{"formula": "orthorhombic KSbClF3", "sg": "Pbca", "xc": "DFT (r2SCAN)", "average volume per atom [Å^3/atom]": 19.8}
{"formula": "tetragonal Ga3CuAs2Te2", "sg": "P-4m2", "case": "magnesium dopant on a gallium site, 2f site at (0.5, 0.5, 0.27)", "xc": "r2SCAN+rVV10 with HSE06 band edges", "charge-state transition level (0/−1) referenced to the VBM [eV]": 0.04, "charge-state transition level (0/−1) under the CBM [eV]": 0.90}
{"formula": "rhombohedral SnGeTe2", "sg": "R3m", "xc": "r2SCAN+rVV10", "mean Bader charge on tin atoms [e]": 0.59, "mean Bader charge on germanium atoms [e]": 0.41, "mean Bader charge on tellurium atoms [e]": -0.50}
{"formula": "Y5ZrSb6", "sg": "C2/m", "case": "(010) surface, 12.8 Å film", "xc": "r2SCAN+SOC", "electronic DOS in a window of about ±0.2 eV centered on the Fermi energy [states/eV per atom]": 0.321}